Simulation summary

Within r2SCAN meta-GGA, InLaBaO4 in P21/c, No. 14 is found to have an electron Frohlich coupling of 2.02, an electron polaron binding of 110 meV, an electron polaron mass of 0.60 m_e, a hole Frohlich coupling of 4.07, a hole polaron binding of 230 meV and a mean longitudinal polar phonon of 53 meV.